Calculated properties

trigonal ReLiNaF₆ [P3̄1c] | DFT-r2SCAN | magnetic moment per formula unit: 3.00 μB
hexagonal CrMo₂N [P6₃/mmc] | DFT-PBEsol (remark: another spin order may be lower) | magnetic moment per formula unit: 1.04 μB
monoclinic Ir₂MnTiBr₁₂ [C2] | vdW-DF-cx (remark: another spin order may be lower) | magnetic moment per formula unit: 5.00 μB
rhombohedral SnCaSe₂ [R3̄m] | DFT-r2SCAN | magnetic moment per formula unit: 0.00 μB
trigonal Bi₉Mn₇Gd₂ [P3̄m1] | r²SCAN+rVV10 (remark: the magnetic order is undecided) | magnetic moment per formula unit: 41.67 μB
tetragonal NiFe₂Mn₂ [I4mm] | DFT (LDA) (remark: another spin order may be lower) | magnetic moment per formula unit: 12.75 μB
HfTi2InN [P4/mmm] | DFT-r2SCAN | magnetic moment per formula unit: 0.00 μB
PbAl2S3 [P-31m] | DFT-r2SCAN | magnetic moment per formula unit: 0.00 μB
rhombohedral Ag₃CeI₈ [R3̄m] | r²SCAN+rVV10 | magnetic moment per formula unit: 0.99 μB
orthorhombic IrCoMg₂As₂ [Ibam] | DFT-r2SCAN | magnetic moment per formula unit: 0.00 μB
monoclinic FeCoNa₂O₆ [C2/m] | DFT-r2SCAN (remark: the magnetic order is undecided) | magnetic moment per formula unit: 5.0 μB
triclinic Co₂Ta [P1̄] | DFT-PBEsol | magnetic moment per formula unit: 0.19 μB